compound  space group  theory  unit cell volume (6 atoms) [Å³]
matlockite-type BaFCl  P4/nmm  PBEsol  136.1